DFT results

PtHgF4 (I4/mcm, no. 140)
functional: r²SCAN
conventional cell volume: 339.1 Å³
number of formula units Z: 4
volume per atom: 14.13 Å³

Rb3Sb2Br9 (P-3m1)
functional: r²SCAN
conventional cell volume: 520.2 Å³
number of atoms in the cell: 14